Simulation summary

## tetragonal Ru2NiPdSi2 in P4/mmm, no. 123
PBEsol results
remark: without LO-TO splitting
highest zone-center phonon: 374 cm-1